Calculations on holes in Ba(AsF6)F in P-1 with r²SCAN+SOC yield a peak thermoelectric power factor per relaxation time at 300 K of 12 ×10¹⁰ W/(m K² s), a peak thermoelectric power factor per relaxation time at 600 K of 14 ×10¹⁰ W/(m K² s) and a peak thermoelectric power factor per relaxation time at 900 K of 15 ×10¹⁰ W/(m K² s).